Calculated properties

According to PET-MAD-S 1.6 (machine-learned potential), Sr4SiGeF16 [C2/m] has a conventional cell volume (44 atoms) of 636.3 Å³.